According to r2SCAN+rVV10, RbBiP2S6 (P21) has a conduction-band density-of-states effective mass of 7.5 mₑ, an effective density of states in the conduction band at 300 K of 5.2e+20 cm⁻³, an energy offset of the second conduction band from the first of 0.02 eV, an effective hole mass of 2.7 mₑ, a valence-band density-of-states effective mass of 3.2 mₑ and a valence-band effective DOS at 300 K of 1.4e+20 cm⁻³.